Task: estimate the DFT-r2SCAN result for rhombohedral K3MnO3Se (R3c).
Answer: mean spins with what they induce (Mn) 2 μB

Task: estimate the DFT-r2SCAN result for Ag2GaAlS4 (I-4).
Answer: largest longitudinal e 0.31 C/m², largest longitudinal d 6.1 pC/N, largest shear d 13.7 pC/N, size of hydrostatic d 0.0 pC/N, largest longitudinal g 80.1 mV m/N and largest thickness coupling k2 1.2 %

Q: What does r²SCAN with HSE06 band edges give for Sn incorporated on the In sublattice (Sn_In) in CuAu-ordered CuInS2?
A: The unpaired electrons (charge +1) is 0.00 and the unpaired electrons (charge 0) is 1.

Q: What does DFT-r2SCAN give for Hf6CoSn2 (P-62m)?
A: The states at the Fermi level per eV per atom of its element (Hf 5d) is 0.73, the states at the Fermi level per eV per atom of its element (Co 3d) is 0.63, the states at the Fermi level per eV per atom of its element (Sn 5s) is 0.010 and the states at the Fermi level per eV per atom of its element (Sn 5p) is 0.15.

Task: estimate the r²SCAN+rVV10 result for orthorhombic LiSrSb (Pnma).
Answer: electron mass (along b) 0.20 m_e, electron mass (along a) 0.84 m_e and electron mass (along c) 1.2 m_e

Task: estimate the DFT-r2SCAN result for GdCo5 (P6/mmm).
Answer: log moment slope with log volume 0.37 and hydrostatic bulk modulus 143 GPa

Task: estimate the DFT-r2SCAN result for orthorhombic KNH2SO3 (Pbcm).
Answer: nearest neighbours (N–H) 1.02 Å, nearest neighbours (S–O) 1.46 Å and nearest neighbours (K–O) 2.73 Å

Task: estimate the r²SCAN with HSE06 band edges result for a vacant O site (Va_O) in trirutile-type MgTa2O6 (site 8j at 0.3 0.3 0.32, in the growth that favours it most) (remark: further charges may be stable).
Answer: formation energy with Fermi level at valence band top (charge +2) -5.09 eV, formation energy with Fermi level at valence band top (charge +1) -1.49 eV and formation energy with Fermi level at valence band top (charge 0) 2.53 eV

Task: estimate the PBE0 result for orthorhombic MgPb4Se4S (Immm) (remark: doubtful: it includes the strain energy of another functional's geometry).
Answer: energy of mixing from MgPb4S5 and MgPb4Se5 in the Immm structure 1.579 meV/atom

Q: What does r²SCAN+rVV10 with HSE06 band edges give for Pnma Sb2S3(100) on F-43m BN(110)?
A: The valence offset (film less substrate) is 1.48 eV and the conduction offset (film less substrate) is -2.53 eV.

Q: What does DFT-r2SCAN give for hexagonal CrN2 (P-6m2)?
A: The strongest Raman line is 1157 cm-1, the strongest Raman line percent of area is 93, the strongest Raman line efficiency is 94000 ×10⁻⁹ per cm per sr, the total Raman efficiency is 100000 ×10⁻⁹ per cm per sr and the mean electronic permittivity is 20.69.

Q: What does r²SCAN+U give for CsNa2FeO3 (Cmcm)?
A: The energy of formation is -1.65 eV per atom.

Q: What does DFT-r2SCAN give for hexagonal Ca6CoN5 (P63/mcm) (at 300 K)?
A: The median free path (heat carriers) is 16 nm, the median speed (heat carriers) is 3.7 km/s and the median lifetime (heat carriers) is 4.0 ps.

Task: estimate the DFT-HSE06 result for Sc2Co3Ir3B4 (Cmmm) (remark: doubtful: it relaxed to a cell whose proportions differ from the given one's by over 8%).
Answer: volume 11.5 Å³ per atom

Q: What does r²SCAN+rVV10 with HSE06 band edges give for a ZnIn2Se4(100) (I-4)/CaHI(001) (P4/nmm) heterostructure?
A: The valence offset (film less substrate) is -0.165 eV and the conduction offset (film less substrate) is -2.26 eV.

Task: estimate the r²SCAN+rVV10 result for CsCoTiSe3 (P21/m).
Answer: electrons per atom (filled shells, Cs 5p) 6.0, band centre from the valence band top (filled shells, Cs 5p) -9.32 eV, electrons per atom (filled shells, Co 3d) 7.7, band centre from the valence band top (filled shells, Co 3d) -2.39 eV, electrons per atom (filled shells, Ti 3d) 2.7 and band centre from the valence band top (filled shells, Ti 3d) -2.69 eV

Q: What does DFT-r2SCAN give for monoclinic Ca3Ga3Al (C2/m)?
A: The unscreened plasma energy of free electrons is 2.86 eV, the least unscreened plasma energy over polarisations is 2.34 eV, the lowest plasmon is 12.48 eV, the plasmonic quality −ε1/ε2 at 633 nm is 0.06, the sunlight absorbed by an opaque piece is 45 % and the daylight through a 10 nm film is 26 %.

Task: estimate the DFT-r2SCAN result for orthorhombic Mg5AgAu2 (Pbam).
Answer: plasma frequency 6.55 eV, rms Fermi velocity 10.3 ×10⁵ m/s, resistivity times mean free path 12.3 ×10⁻¹⁶ Ω m², lowest plasma frequency 6.12 eV, highest plasma frequency 6.98 eV and resistivity times mean free path along best axis 11.1 ×10⁻¹⁶ Ω m²

Q: What does TPSSh give for half-Heusler ScPtSb (-2% biaxial strain in the (110) plane)?
A: The calculated smallest direct gap is 1.338 eV.

Q: What does DFT-r2SCAN give for orthorhombic La3Ir2Pd2Si4 (Immm)?
A: The mean Bader basin volume (La) is 20.9 Å³, the mean Bader basin volume (Ir) is 21.9 Å³, the mean Bader basin volume (Pd) is 23.1 Å³ and the mean Bader basin volume (Si) is 16.7 Å³.

Q: What does DFT-r2SCAN give for a defect pair of C incorporated on the As sublattice and Ga on the As site (C_As–Ga_As) in zinc-blende GaAs?
A: The binding energy (positive if they attract) (C_As(-1) + Ga_As(+1) → C_As–Ga_As(0)) is 0.32 eV, the binding energy (positive if they attract) (C_As(-1) + Ga_As(0) → C_As–Ga_As(-1)) is 0.14 eV, the binding energy (positive if they attract) (C_As(-1) + Ga_As(-1) → C_As–Ga_As(-2)) is -0.11 eV and the binding energy (positive if they attract) (C_As(-1) + Ga_As(-2) → C_As–Ga_As(-3)) is -0.46 eV.

Task: estimate the HSE06+SOC result for tetragonal AgAl5Te8 (P-42m).
Answer: undoped Seebeck coefficient (a, 900 K) -132 μV/K and undoped Seebeck coefficient (c, 900 K) -991 μV/K

Task: estimate the DFT-HSE06 result for orthorhombic C2Cl6 (Pnma).
Answer: calculated band gap 6.05 eV

Q: What does DFT-r2SCAN give for orthorhombic Hf2NiN (Cmcm)?
A: The quadrupole coupling size (N) is 1.26 MHz and the highest NQR line (N) is 0.986 MHz.